First-principles data

r2SCAN+rVV10 run on orthorhombic K2TlBi (Pbcm) finished: avg. Bader charge (K) = 0.73 e, avg. Bader charge (Tl) = -0.26 e, avg. Bader charge (Bi) = -1.21 e
r²SCAN run on L10 PdZn, (001)-oriented surface, terminated by half a plane of Zn over Pd finished: tensile surface stress τ averaged over in-plane directions = 0.3 N/m